| Crystal | Space group | Case | Method | Remark | Result |
|---|---|---|---|---|---|
| trigonal CaAlSiH | P3m1 | at T = 300 K | r2SCAN | - | frequency below which heat is carried in 100 nm grains (50%) 114 cm-1; frequency below which heat is carried in 100 nm grains (90%) 215 cm-1 |
| tetragonal CdSb2 | I4122 | - | PET-OMat-S (machine-learned potential) | - | volume 33.0 Å³ per atom |
| TiMn3RuP4 | Pmc21 | - | r2SCAN+rVV10 | - | calculated band gap 0.00 eV |
| Fe3Si(111)/Rb2Se3(110) | - | - | r2SCAN+rVV10 | - | shortest distance across 2.39 Å; interface dipole -0.219 eV |
| Tl4CaPu3O12 | Im-3m | - | r2SCAN | - | magnetisation 0.22 T |
| trigonal LiAgPuCl6 | P-31c | - | r2SCAN+rVV10 | - | effective density of valence states at 300 K 4.7e+20 per cm³; distance to the next valence band of its spin 0.00 eV; distance to the valence top of the other spin 0.05 eV |
| hexagonal Sr4Au9In13 | P-6m2 | - | r2SCAN | metallic, and in good metals electrons carry most of the heat | bulk over shear modulus 3.27; longitudinal sound speed 3.16 km/s; transverse sound speed 1.47 km/s; mean sound speed 1.66 km/s; Debye temperature 171 K; minimum lattice thermal conductivity 0.41 W/(m K) |
| hexagonal Sb2Te(01-13) surface | - | - | r2SCAN+D4 | - | work function 4.32 eV |
| SnF4 | I4/mmm | at 300 K | r2SCAN+rVV10 | - | cubic forces at classical thermal displacements percent of harmonic 18; four phonon percent of heat carrying phonons scattering 15; tunnelling percent of conductivity 6 |
| NaScS2 | R-3m | holes | HSE06 + spin-orbit coupling | - | Seebeck coefficient at 300 K (doping 1e+18 per cm³) 514 μV/K; Seebeck coefficient at 300 K (doping 1e+19 per cm³) 322 μV/K; Seebeck coefficient at 300 K (doping 1e+20 per cm³) 164 μV/K; Seebeck coefficient at 300 K (doping 1e+21 per cm³) 45 μV/K |
| monoclinic Ba4ClF7 | Pm | - | PET-MAD-S 1.6 (machine-learned potential) | - | volume 20.6 Å³ per atom |
| SrCaPt2Ga | Imm2 | -1.5% biaxial strain in the (010) plane | PBEsol | - | lowest optical phonon at the zone centre (negative if imaginary) 87.51 cm⁻¹ |